Computed values

rubidium yttrium sulfide (RbYS2) (R-3m) was studied in r2SCAN+rVV10, where its cell volume V (hexagonal axes) equals 323.8 Å³ and its number of formula units Z equals 3. Within MACE-MPA-0 (machine-learned potential), zirconium oxide (Zr3O) (R-3c) is found to have a unit cell volume (hexagonal axes, 24 atoms) of 444.2 Å³. Pt7Au intermetallic (Fm-3m) was studied in EAM (force field), where its cell volume V equals 489.1 Å³ and its number of atoms in the cell equals 32. Ag3C4LiMg2O12 (P1) was studied in PBEsol, where its unit cell volume (Z = 1) equals 235.1 Å³. NbV4Ru intermetallic (Amm2) was studied in PBEsol, where its cell volume V equals 164.9 Å³, its number of formula units Z equals 2 and its volume per atom equals 13.74 Å³. Within PBE, lead zirconium titanium oxide (Pb2ZrTiO6) (P4/mmm) is found to have a unit cell volume of 136.3 Å³, a number of atoms in the cell of 10 and a volume per atom of 13.63 Å³. Within PBEsol, Pd3Cu2 intermetallic (P4/mmm) is found to have a unit-cell volume of 133.3 Å³ and a number of formula units Z of 2. Within LDA, HgS3TeZn3 (P3m1) is found to have a unit-cell volume of 180.2 Å³, a number of atoms in the cell of 8 and a volume per atom of 22.53 Å³. rhodium copper tin silicide (Rh6Cu3Sn2Si) (Immm) was studied in PET-OMat-S (machine-learned potential), where its unit cell volume equals 341.8 Å³ and its number of formula units Z equals 2. HfV(PO4)3 (R3c) was studied in r2SCAN, where its cell volume (hexagonal axes) equals 1414 Å³ and its number of atoms in the cell equals 102. Within MACE-MPA-0 (machine-learned potential), zinc-blende PbTe (F-43m) is found to have a conventional cell volume of 393.4 Å³ and a number of formula units Z of 4. EuHfNaO6W (F-43m) was studied in PBEsol, where its unit cell volume (40 atoms) equals 509.1 Å³. Within vdW-DF3-opt2, lead tin sulfide (PbSnS2) (Cm) is found to have a volume of the conventional unit cell of 201.0 Å³ and a number of formula units Z of 2. Within PBEsol, lanthanum manganese aluminum selenide (La2MnAlSe6) (P4/mmm) is found to have a volume of the unit cell of 228.2 Å³ and a number of atoms in the cell of 10. manganese titanium oxide (MnTiO4) (I41md) was studied in r2SCAN, where its unit cell volume (24 atoms) equals 235.2 Å³. AsGa2In2Sb3 (R-3m) was studied in PET-OMAD-S (machine-learned potential), where its volume of the unit cell (hexagonal axes) equals 577.0 Å³ and its number of formula units Z equals 3.